First-principles data

Compound	Symmetry	Functional	Volume of the conventional unit cell [Å³]	Number of atoms in the cell
GeZrO4	P-4m2, #115	DFT (PBEsol)	63.31	6